1. Ga4Co3 [I-4m2, tetragonal]: r2SCAN unit cell volume 352.0 Å³, number of atoms in the cell 28, volume per atom 12.57 Å³
2. VIr4Si5 [P3m1]: r2SCAN volume of the unit cell 154.6 Å³, number of formula units Z 1
3. SnSeO5 [Pnma]: r2SCAN unit cell volume (Z = 4) 457.3 Å³
4. TaRhNiAu [I-4m2]: r2SCAN volume of the conventional unit cell 116.6 Å³, number of formula units Z 2
5. MoNbBaKO6 [I4_122, tetragonal]: r2SCAN volume of the unit cell (80 atoms) 1046 Å³
6. VNbTi2S8 [Pmmm, orthorhombic]: LDA volume of the unit cell (12 atoms) 220.4 Å³
7. Pt2FeMn [Pmmm, orthorhombic]: MACE-MPA-0 (machine-learned potential) volume of the unit cell (4 atoms) 57.72 Å³, volume per atom 14.43 Å³
8. Ga6P3As2Sb [P3m1]: PET-MAD-S 1.6 (machine-learned potential) unit-cell volume (12 atoms) 269.2 Å³, volume per atom 22.43 Å³
9. ordered Mg0.5Cd0.5Pt [I4/mmm, tetragonal]: MACE-MPA-0 (machine-learned potential) unit-cell volume 134.1 Å³, number of atoms in the cell 8, volume per atom 16.77 Å³
10. MnLa3Sb5 [P6_3/mcm, hexagonal]: r²SCAN+rVV10 unit cell volume 498.6 Å³, number of atoms in the cell 18
11. Ba2LaPO6 [Fm-3m]: RPBE conventional cell volume (40 atoms) 583.5 Å³
12. BiBaN3 [Pm-3m, cubic]: TM volume of the unit cell 83.94 Å³, number of formula units Z 1
13. MgAu5 [P-62m]: r2SCAN unit cell volume (Z = 1) 104.6 Å³
14. Al4NAs2Bi [I-4, tetragonal]: PET-OMAD-S (machine-learned potential) unit cell volume (Z = 2) 328.8 Å³, volume per atom 20.55 Å³
15. Nb2SiTe2 [I4/mmm, tetragonal]: vdW-DF-cx conventional cell volume (Z = 2) 205.6 Å³, volume per atom 20.56 Å³
16. Zn4PbSeTe4 [R3m, rhombohedral]: PBEsol unit cell volume (hexagonal axes, 30 atoms) 886.3 Å³
17. WO3 [Pm-3m]: r2SCAN volume of the conventional unit cell (Z = 1) 55.21 Å³
18. HfNbTe [P4/nmm]: PBE unit cell volume (6 atoms) 145.9 Å³
19. HfMn3Zn8 [P3m1]: PBEsol volume of the unit cell 168.2 Å³, number of formula units Z 1, volume per atom 14.02 Å³
20. SnAl4Ga3Ba2 [P-4m2, tetragonal]: r2SCAN unit cell volume (10 atoms) 238.1 Å³
21. CaNaSi4 [R3m, rhombohedral]: r2SCAN unit cell volume (hexagonal axes, 18 atoms) 398.9 Å³, volume per atom 22.16 Å³
22. InPS3 [Immm, orthorhombic]: r2SCAN volume of the unit cell (Z = 4) 495.5 Å³
23. FeTa4Ge [P4/mcc, tetragonal]: r2SCAN conventional cell volume (12 atoms) 195.8 Å³, volume per atom 16.32 Å³
24. MoV4O13 [P1, triclinic]: r2SCAN unit-cell volume 467.6 Å³, number of atoms in the cell 36, volume per atom 12.99 Å³